Task: estimate the GGA-PBE result for cubic AgPb3 in Fm-3m, no. 225.
Answer: unit cell volume 454.9 Å³, number of formula units Z 4 and volume per atom 28.43 Å³

Q: What does r2SCAN meta-GGA give for hexagonal TiCuGe in P-62m, no. 189?
A: The cell volume V is 129.3 Å³ and the number of formula units Z is 3.

Task: estimate the MACE-MPA-0 (machine-learned potential) result for rhombohedral RuCo2Ni2Si10 in R3m, no. 160.
Answer: volume of the unit cell (hexagonal axes) 609.1 Å³ and number of formula units Z 3

Task: estimate the PET-OMat-S (machine-learned potential) result for trigonal Sr2CdP2 in P3m1, no. 156.
Answer: conventional cell volume (5 atoms) 145.1 Å³

Task: estimate the HSE06+D3 result for Bi2Se2S in C2/m.
Answer: unit cell volume 280.8 Å³ and number of formula units Z 2

Task: estimate the GGA-PBE result for Sn2Si3 in R3m.
Answer: unit cell volume (hexagonal axes) 790.4 Å³ and number of formula units Z 6

Task: estimate the MACE-MPA-0 (machine-learned potential) result for rhombohedral cesium niobate in R3m, no. 160.
Answer: unit cell volume (hexagonal axes, Z = 3) 239.6 Å³

Q: What does DFT-LDA give for orthorhombic SnHfS3 in Pnma, no. 62?
A: The unit cell volume (20 atoms) is 440.0 Å³ and the volume per atom is 22.00 Å³.

Task: estimate the PBE+D3(BJ) result for monoclinic ZrSnS2Se2 in P2/m, no. 10.
Answer: unit cell volume (Z = 1) 143.2 Å³ and volume per atom 23.86 Å³

Q: What does SevenNet-0 (machine-learned potential) give for orthorhombic BaPb3Mg2F12 in Amm2, no. 38?
A: The volume of the unit cell is 528.6 Å³ and the number of formula units Z is 2.

Task: estimate the MS2 result for tetragonal SnPb in I-4m2, no. 119.
Answer: volume of the conventional unit cell (Z = 2) 115.4 Å³

Task: estimate the GGA-PBE result for antiperovskite Mn3InC in Pm-3m.
Answer: unit cell volume (5 atoms) 61.29 Å³ and volume per atom 12.26 Å³

Task: estimate the r2SCAN meta-GGA result for tetragonal Al2GeS in I-42d, no. 122.
Answer: unit-cell volume 350.2 Å³ and number of formula units Z 4

Q: What does vdW-DF3-opt1 give for tetragonal Y3Ru2Au in P4/mmm, no. 123?
A: The unit-cell volume is 121.2 Å³ and the number of formula units Z is 1.

Q: What does HSE06 hybrid DFT give for orthorhombic Ba2P in Pnnm, no. 58?
A: The unit cell volume is 277.2 Å³, the number of atoms in the cell is 6 and the volume per atom is 46.21 Å³.

Task: estimate the r2SCAN+rVV10 result for tetragonal LiHgAsS4 in I-4, no. 82.
Answer: cell volume 310.2 Å³ and number of atoms in the cell 14

Task: estimate the r2SCAN meta-GGA result for NdLuO2Br2 in P4/nmm.
Answer: volume of the unit cell 257.9 Å³, number of atoms in the cell 12 and volume per atom 21.49 Å³

Task: estimate the GGA-PBE result for trigonal TaVN2 in P3m1, no. 156.
Answer: volume of the conventional unit cell 95.09 Å³ and number of formula units Z 2

Q: What does SevenNet-l3i5 (machine-learned potential) give for FeB-type zirconium monogermanide?
A: The cell volume V (8 atoms) is 153.0 Å³.

Task: estimate the MS1 result for orthorhombic scandium phosphate in Cmcm, no. 63.
Answer: cell volume (Z = 4) 288.6 Å³ and volume per atom 12.02 Å³

Q: What does SCAN+rVV10 give for ScInGa2N4 in P4/mmm?
A: The unit cell volume (8 atoms) is 86.54 Å³.

Task: estimate the r2SCAN meta-GGA result for tetragonal Sc2Co5SnB2 in P4/mbm, no. 127.
Answer: unit cell volume 235.6 Å³ and number of atoms in the cell 20

Task: estimate the r2SCAN+D4 result for monoclinic P15S2 in Pc, no. 7.
Answer: unit cell volume (Z = 4) 1440 Å³

Q: What does r2SCAN meta-GGA give for triclinic WHg7As16 in P1, no. 1?
A: The cell volume is 646.8 Å³, the number of formula units Z is 1 and the volume per atom is 26.95 Å³.

Q: What does MACE-MPA-0 (machine-learned potential) give for SiGe in P63/mmc?
A: The unit cell volume is 73.49 Å³ and the number of atoms in the cell is 4.

Task: estimate the GGA-PBE result for monoclinic In2GaAl3Sb6 in C2, no. 5.
Answer: unit cell volume 770.5 Å³ and number of atoms in the cell 24

Q: What does r2SCAN meta-GGA give for Cs4Ta3NbO12 in Im-3m?
A: The cell volume (40 atoms) is 558.6 Å³.

Q: What does r2SCAN meta-GGA give for trigonal Rb2IrF6 in P-3m1, no. 164?
A: The cell volume (Z = 1) is 146.3 Å³ and the volume per atom is 16.25 Å³.

Q: What does r2SCAN meta-GGA give for rhombohedral Al2C in R-3m, no. 166?
A: The unit cell volume (hexagonal axes) is 110.8 Å³, the number of formula units Z is 3 and the volume per atom is 12.31 Å³.

Task: estimate the r2SCAN+rVV10 result for Rb2GeSbOS3I in P21.
Answer: cell volume (18 atoms) 542.3 Å³

Task: estimate the HSE06 hybrid DFT result for BaSrInSbO6 in P21.
Answer: unit cell volume (Z = 2) 275.4 Å³ and volume per atom 13.77 Å³

Q: What does r2SCAN meta-GGA give for cubic Sc8Pt24B in Pm-3m, no. 221?
A: The cell volume (33 atoms) is 513.8 Å³ and the volume per atom is 15.57 Å³.